Computed values

- Mg3Cd2HgSe6 (P3m1): PET-MAD-S 1.6 (machine-learned potential) unit cell volume (12 atoms) 332.9 Å³, volume per atom 27.75 Å³
- Mg2CdS2Te (P3m1, trigonal): SevenNet-0 (machine-learned potential) unit-cell volume (Z = 1) 129.2 Å³
- HfMoN2 (P-6m2): LAK volume of the conventional unit cell (4 atoms) 44.83 Å³
- Ca2IrPtSn4 (Amm2, orthorhombic): SevenNet-l3i5 (machine-learned potential) conventional cell volume (Z = 2) 372.5 Å³
- hexagonal Cr5Si3 (P63/mcm): DFT-r2SCAN cell volume V 199.8 Å³, number of formula units Z 2
- alpha-GaPO4 (P3_121, trigonal): r2SCAN+rVV10 volume of the conventional unit cell 224.3 Å³, number of formula units Z 3, volume per atom 12.46 Å³
- CuNi5Mn2 (I4/mmm, tetragonal): MACE-MPA-0 (machine-learned potential) unit cell volume 186.0 Å³, number of atoms in the cell 16
- Li4ScMgBi3 (C222_1, orthorhombic): r2SCAN+rVV10 cell volume 916.9 Å³, number of atoms in the cell 36
- SrAgGe3 (I4mm, tetragonal): BEEF-vdW unit cell volume (10 atoms) 232.7 Å³
- GaAl6As6P (R3m): GFN1-xTB (tight binding) volume of the unit cell (hexagonal axes) 918.8 Å³, number of formula units Z 3, volume per atom 21.88 Å³
- CH2CoO3 (R-3, rhombohedral): r2SCAN+U+rVV10 unit-cell volume (hexagonal axes, 126 atoms) 1337 Å³, volume per atom 10.61 Å³
- K2NaInSb2 (Cmce, orthorhombic): r2SCAN+rVV10 unit-cell volume (48 atoms) 1597 Å³, volume per atom 33.27 Å³
- ScB2P3 (Cmcm, orthorhombic): DFT-PBEsol cell volume (Z = 4) 330.2 Å³
- MoCoPt2 (P4/mmm, tetragonal): DFT-r2SCAN conventional cell volume 57.08 Å³, number of formula units Z 1
- KTl5S3 (Pnma): r2SCAN+rVV10 cell volume 1061 Å³, number of atoms in the cell 36, volume per atom 29.48 Å³
- Lu2Ni3Si5 (Ibam, orthorhombic): PET-OMat-S (machine-learned potential) volume of the unit cell (Z = 4) 584.4 Å³, volume per atom 14.61 Å³
- ZrCoGeO (P4/nmm, tetragonal): DFT-r2SCAN volume of the unit cell 106.6 Å³, number of atoms in the cell 8
- Rb2CuAuC4 (P4/mmm): r2SCAN+D3(BJ) cell volume V 199.4 Å³, number of formula units Z 1
- YSc2InN4 (Cm, monoclinic): PET-MAD-S 1.6 (machine-learned potential) unit cell volume 399.4 Å³, number of atoms in the cell 32, volume per atom 12.48 Å³
- ScYO3 (P6_3/mmc, hexagonal): DFT-PBEsol volume of the conventional unit cell (10 atoms) 137.8 Å³, volume per atom 13.78 Å³
- NpCl4 (I4_1/amd, tetragonal): DFT-r2SCAN volume of the conventional unit cell (20 atoms) 533.3 Å³
- NbAsS (Immm): HISS (remark: doubtful: it relaxed to a cell whose proportions differ from the given one's by over 8%) conventional cell volume 207.0 Å³, number of formula units Z 4
- CsZnAs (P6_3/mmc, hexagonal): mBEEF cell volume (6 atoms) 189.1 Å³
- SnCdO2 (P4/nmm, tetragonal): PBE+D3 cell volume V (Z = 2) 135.5 Å³
- Y4S3O4 (Amm2): DFT-r2SCAN volume of the unit cell 371.8 Å³, number of atoms in the cell 22
- TlAlSe2 (I4/mcm): HSEsol cell volume V (Z = 4) 405.6 Å³
- Ga4Al3P7 (R3m, rhombohedral): DFT-PBEsol volume of the unit cell (hexagonal axes, Z = 3) 851.1 Å³, volume per atom 20.26 Å³
- LaPdGa2Si (Imm2, orthorhombic): PET-OMat-S (machine-learned potential) unit cell volume 193.0 Å³, number of formula units Z 2
- YFeC2 (Amm2, orthorhombic): SevenNet-0 (machine-learned potential) unit-cell volume (8 atoms) 98.68 Å³
- MgIn2S4 (Fd-3m): DFT-PBE unit-cell volume 1289 Å³, number of atoms in the cell 56
- CdV2O6 (Amm2): OFR2 volume of the unit cell 306.9 Å³, number of atoms in the cell 18, volume per atom 17.05 Å³
- Ba2YTaO6 (Fm-3m): PET-OMAD-S (machine-learned potential) conventional cell volume (40 atoms) 596.9 Å³